[r²SCAN+rVV10, harmonic] SnMo2O8 [C2/m, no. 12]: upper-to-lower edge frequency ratio of the lowest phonon band gap (r2SCAN, 1 if no gap) = 1.04, r2SCAN ZPE = 74.3 meV/atom, vibrational contribution to the entropy at 298 K using the r²SCAN functional = 222 J/(mol K)
[PBEsol+DMFT] Co3Ir4 [I4/mmm, no. 139]: electronic specific heat coefficient = 49.630 mJ/(mol K²)
[PBEsol+DMFT] Ti2VAu [Ama2, no. 40]: electronic specific heat coefficient = 12.548 mJ/(mol K²)
[r2SCAN meta-GGA] Ba8Pd2Pt [C2/m, no. 12]: energy above hull (E_hull) = 37 meV/atom, atomisation energy per atom = 3.17 eV atom⁻¹, density of states at the Fermi energy = 0.67 per eV per atom, bare linear specific-heat coefficient γb = 17.4 mJ/(mol K²), theoretical density = 4.83 g/cm^3, spin-orbit-corrected formation energy per atom = -0.411 eV atom⁻¹
[r²SCAN+rVV10] NiPt2Se6 [C2/m, no. 12]: energy above hull (E_hull) = 30 meV/atom, atomisation energy per atom = 4.09 eV atom⁻¹, density of states at the Fermi energy = 0.11 per eV per atom, bare linear specific-heat coefficient γb = 2.34 mJ/(mol K²), theoretical density = 7.86 g/cm^3, spin-orbit-corrected formation energy per atom = -0.376 eV atom⁻¹
[r²SCAN+rVV10] amorphous Si66H34 at 2.067 g/cm³ (remark: a learned potential made the glass): vibrational entropy (300 K) = 1.90 k_B per atom, zero-point energy per atom = 111 meV/atom
[r²SCAN+rVV10] KBa4Bi3O [I4/mcm]: lattice vibrational entropy at 50 K = 96.3 J/(mol K), lattice vibrational entropy at 100 K = 208.8 J/(mol K), lattice vibrational entropy at 200 K = 347.4 J/(mol K), lattice vibrational entropy at 298 K = 433.8 J/(mol K), lattice vibrational entropy at 600 K = 587.7 J/(mol K), lattice vibrational entropy at 1000 K = 702.0 J/(mol K)
[r²SCAN+rVV10] amorphous B75H25 at 1.286 g/cm³ (remark: a learned potential made the glass): vibrational entropy (300 K) = 0.837 k_B per atom, zero-point energy per atom = 154 meV/atom
[r2SCAN meta-GGA] MnRuO4 [I4_1md, no. 109]: energy above hull (E_hull) = 4 meV/atom, atomisation energy per atom = 5.08 eV atom⁻¹, density of states at the Fermi energy = 0.15 per eV per atom, bare linear specific-heat coefficient γb = 2.10 mJ/(mol K²), theoretical density = 6.16 g/cm^3
[r2SCAN meta-GGA] La2Ni3IrAs4 [P-4m2]: atomisation energy per atom = 4.93 eV atom⁻¹, density of states at the Fermi energy = 0.35 per eV per atom, bare linear specific-heat coefficient γb = 8.2 mJ/(mol K²), theoretical density = 8.98 g/cm^3, spin-orbit-corrected formation energy per atom = -0.889 eV atom⁻¹
[PBEsol+DMFT] Zr6AlCrO2 [Amm2, no. 38]: electronic specific heat coefficient = 20.32 mJ/(mol K²)
[r2SCAN meta-GGA] La4Rh7Ga6 [Im-3m]: energy above hull (E_hull) = 91 meV/atom, atomisation energy per atom = 4.97 eV atom⁻¹, density of states at the Fermi energy = 0.50 per eV per atom, bare linear specific-heat coefficient γb = 20.1 mJ/(mol K²), theoretical density = 8.73 g/cm^3
[r2SCAN meta-GGA] PrB2C2 [P4/mbm, no. 127]: energy above hull (E_hull) = 0.0 meV/atom, density of states at the Fermi energy = 0.19 per eV per atom, bare linear specific-heat coefficient γb = 2.25 mJ/(mol K²), theoretical density = 5.47 g/cm^3
[r2SCAN meta-GGA] Mg5AuZn4 [P4/mmm, no. 123]: energy above hull (E_hull) = 90 meV/atom, atomisation energy per atom = 1.97 eV atom⁻¹, density of states at the Fermi energy = 0.29 per eV per atom, bare linear specific-heat coefficient γb = 6.9 mJ/(mol K²), theoretical density = 5.54 g/cm^3, spin-orbit-corrected formation energy per atom = -0.185 eV atom⁻¹
[r2SCAN meta-GGA] Zr3Rh2AuZn3 [P-62m, no. 189]: energy above hull (E_hull) = 15 meV/atom, atomisation energy per atom = 4.63 eV atom⁻¹, density of states at the Fermi energy = 0.64 per eV per atom, bare linear specific-heat coefficient γb = 13.50 mJ/(mol K²), theoretical density = 9.37 g/cm^3, spin-orbit-corrected formation energy per atom = -0.663 eV atom⁻¹
[r2SCAN meta-GGA] Zr2CBi [R3m, no. 160]: energy above hull (E_hull) = 26 meV/atom, atomisation energy per atom = 6.06 eV atom⁻¹, density of states at the Fermi energy = 0.42 per eV per atom, bare linear specific-heat coefficient γb = 4.00 mJ/(mol K²), theoretical density = 8.92 g/cm^3, spin-orbit-corrected formation energy per atom = -0.721 eV atom⁻¹
[r2SCAN meta-GGA] Sr2Cu4Sn3Ge [P-4m2, no. 115]: energy above hull (E_hull) = 51 meV/atom, atomisation energy per atom = 3.61 eV atom⁻¹, density of states at the Fermi energy = 0.39 per eV per atom, bare linear specific-heat coefficient γb = 9.1 mJ/(mol K²), theoretical density = 6.71 g/cm^3, spin-orbit-corrected formation energy per atom = -0.331 eV atom⁻¹
[r²SCAN+rVV10] Ta2MoSe2S4 [P3m1, no. 156]: energy above hull (E_hull) = 8 meV/atom, atomisation energy per atom = 5.54 eV atom⁻¹, density of states at the Fermi energy = 0.41 per eV per atom, bare linear specific-heat coefficient γb = 8.73 mJ/(mol K²), theoretical density = 6.68 g/cm^3, spin-orbit-corrected formation energy per atom = -1.046 eV atom⁻¹
[r²SCAN+rVV10] Ba2PdAs3 [Fmmm, no. 69]: energy above hull (E_hull) = 67 meV/atom, atomisation energy per atom = 4.02 eV atom⁻¹, density of states at the Fermi energy = 0.45 per eV per atom, bare linear specific-heat coefficient γb = 6.36 mJ/(mol K²), theoretical density = 6.22 g/cm^3
[PBEsol+DMFT] RuNi4Pd [P4/mmm, no. 123]: electronic specific heat coefficient = 31.698 mJ/(mol K²)
[r2SCAN meta-GGA] Ca2Pd3Sn2 [R3m]: energy above hull (E_hull) = 81 meV/atom, atomisation energy per atom = 4.00 eV atom⁻¹, density of states at the Fermi energy = 0.58 per eV per atom, bare linear specific-heat coefficient γb = 9.59 mJ/(mol K²), theoretical density = 7.07 g/cm^3, spin-orbit-corrected formation energy per atom = -0.714 eV atom⁻¹
[PBEsol+DMFT] Ti2TaBi [P4/mmm, no. 123], (110) surface, thickness t = 4.9 Å: electronic specific heat coefficient = 20.512 mJ/(mol K²)
[PET-OMAD-S (machine-learned potential)] MgIn2GeN4 [I-42m]: frequency of the lowest Γ-point optical mode (negative values denote imaginary frequencies) = 131.5 cm^-1, αV/3 (300 K) = 4.030 10⁻⁶/K, Grüneisen coefficient at a temperature of 300 K = 0.737, constant-pressure heat capacity at 300 K = 149.44 J/(mol K), third-law entropy at 298.15 K = 153.44 J/(mol K)
[r2SCAN meta-GGA] ordered Ba0.5Sr0.5O [R-3m, no. 166]: Cv(50 K) = 13.2 J/(mol K), Cv(100 K) = 29.0 J/(mol K), Cv(200 K) = 42.0 J/(mol K), Cv(298 K) = 46.0 J/(mol K), Cv(600 K) = 48.8 J/(mol K), Cv(1000 K) = 49.6 J/(mol K)